First-principles data

r2SCAN+U gives a (20-1)-oriented surface of Sr2CrMoO6 (space group #12) (top layer half a plane of Cr, then 2 O) a surface energy per unit area of 1.54 J m-2.